Simulation summary

When Nb3V2Cr (Cmmm, #65) is calculated with DFT-r2SCAN, the mean nearest-neighbour (NN) distance of niobium for a coordination number of 8 is 2.715 angstrom.